Calculated properties

With r2SCAN+rVV10, we obtain for BaSrMgP₂ (space group Cmc2₁, no. 36) a cell volume per atom of 28.2 A^3/atom.

Calculations on interstitial Si (Siᵢ) in clinopyroxene ZnSiO₃ with DD-RSH-CAM (remark: further charges may be stable) yield a transition level ε(+4/+2) measured from the VBM of 4.79 eV, a transition level ε(+4/+2) measured down from the CBM of 3.04 eV, a transition level ε(+2/0) measured from the VBM of 5.88 eV and a transition level ε(+2/0) measured down from the CBM of 1.95 eV.

With r2SCAN, we obtain for MgTiF₆ (space group Fm-3m, no. 225) a shear modulus of 44.4 GPa, an E-modulus of 114 GPa, a Poisson ratio (ν) of 0.28, a calculated density of 2.72 g cm⁻³, a bulk modulus (K) of 85.8 GPa and a universal anisotropy index (5G_V/G_R + K_V/K_R − 6) of 2.4.

With HSE06, we obtain for Y₂ScIn₃Se₆ (space group C2/m, no. 12) a cell volume per atom of 27.7 A^3/atom.

Calculations on amorphous Hf62Nb23Sc10Zr5 oxide with r2SCAN+rVV10 (remark: a learned potential made the glass) yield a mass density (ρ) of 7.48 g cm⁻³.

Calculations on Y4Au5Zn3 (space group Pm) with r2SCAN yield a ρλ figure of merit along the worst transport axis of 25.7 ×10⁻¹⁶ Ω m².

With HSE06 with spin–orbit coupling, we obtain for p-type carriers in Li₂CN₂ (space group I4/mmm, no. 139) a thermopower S with 1e+18 carriers/cm³ at 600 K of 706 μV/K, a thermopower S with 1e+19 carriers/cm³ at 600 K of 508 μV/K, a thermopower S with 1e+20 carriers/cm³ at 600 K of 312 μV/K and a thermopower S with 1e+21 carriers/cm³ at 600 K of 135 μV/K.

Calculations on Ga₂Al₅Bi₇ (space group R3m, no. 160) with PET-OMat-S (machine-learned potential) yield a cell volume per atom of 33.7 A^3/atom.